crystal & case & method & cleavage energy Ecl [J/m²] \\
\hline
massicot (PbO) & sheet, 2-layer & revPBE+D3(BJ) & 0.61 \\